Within r2SCAN+D3(BJ), Ca2HgO3 (space group No. 71) (remark: doubtful) is found to have a hole effective mass mh* harmonically averaged over directions of 1.067 m0. Within DFT-r2SCAN, BaLa4Mg5 (space group No. 123) is found to have a relative change in magnetic moment per unit volumetric strain, (dM/M)/(dV/V) of 9.14 and a bulk modulus −V(∂P/∂V) of 28.7 GPa. Va_W× in double perovskite Sr2CaWO6 (space group No. 14) (W-rich) was studied in DFT-r2SCAN, where its defect formation energy equals 16.1 eV. Zr2Al (space group No. 194) (on the lattice of Ti2Al) was studied in rev-vdW-DF2, where its lowest optical-branch frequency at the BZ center (negative for an imaginary mode) equals 108.6 cm^-1. Sr5SeS4 (space group No. 12) was studied in r2SCAN+rVV10 and r2SCAN, where its Fröhlich coupling constant α for holes equals 2.30, its Eb (hole polaron) equals 80 meV, its polaron-renormalized hole effective mass equals 1.2 m0 and its effective longitudinal optical phonon frequency equals 34 meV. Within r2SCAN+rVV10, K2LaBiS4 (space group No. 10) is found to have an effective hole mass parallel to a of 0.46 m0 and a hole effective mass along the b axis of 4.3 m0. Within r2SCAN+rVV10, Rb5AuBi2 (space group No. 166) is found to have an energy above hull (E_hull) of 0.0 meV/atom, a cohesive energy Ec of 2.13 eV atom⁻¹, a ρ of 5.20 g/cm3 and a ΔEf with SOC of -0.487 eV atom⁻¹. BaYPd8B2 (space group No. 191) was studied in DFT-r2SCAN, where its mean net atomic charge of Ba from Bader analysis equals 1.24 e, its mean net atomic charge of Y from Bader analysis equals 1.86 e, its mean net atomic charge of Pd from Bader analysis equals -0.42 e and its mean net atomic charge of B from Bader analysis equals 0.13 e.